With rev-vdW-DF2, we obtain for Hg3(SO4)S2 (space group R3m) a formation energy of -0.7 eV/atom.
With r2SCAN+rVV10, we obtain for Cu2TeSe (space group P21) a shear modulus of 16 GPa and a Young's modulus of 43 GPa.